Simulation summary

Mg6Pd5Zn in Immm / r2SCAN / bulk modulus B0 95 GPa
ErNiP (erbium nickel phosphide) in P6_3/mmc, #194 / r2SCAN / bulk modulus B0 138 GPa
Ba3Cr2S6 (barium chromium sulfide) in I4/mmm, #139 / PET-OMat-S (machine-learned potential) / bulk modulus B0 50 GPa
Sc-Ni-Cu compound Sc4Ni2Cu in R-3m, #166 / r2SCAN / bulk modulus B0 89 GPa
Ba3SrPa2O9 (barium strontium protactinium oxide) in C2, #5 / r2SCAN / bulk modulus B0 102 GPa
NiAu2Zn in P4/mmm / HSE06 / bulk modulus B0 151 GPa
Hf2ZrC2N in P4/nmm, #129 / r2SCAN / bulk modulus B0 251 GPa
ScHTe in P-6m2, #187 / r2SCAN / bulk modulus B0 80 GPa
Y2Al2Ge3 (yttrium aluminum germanide) in C2/m, #12 / r2SCAN / bulk modulus B0 76 GPa
MgAg2SiS4 in P-42m / PBEsol / bulk modulus B0 67 GPa
La-Ag-Zn compound La3Ag2Zn2 in Immm, #71 / r2SCAN / bulk modulus B0 47 GPa
Hf2ZrSnN (hafnium zirconium tin nitride) in Cmcm, #63 / r2SCAN / bulk modulus B0 154 GPa